PBEsol+DMFT run on orthorhombic V3Te2 (Fmmm, #69) finished: electronic heat capacity coefficient γ = 11.285 mJ/(mol K²)
PBEsol+DMFT run on tetragonal RhNi4 (I4/mmm, #139), (110) surface plane, 3.6 Å thick finished: electronic heat capacity coefficient γ = 97.60 mJ/(mol K²)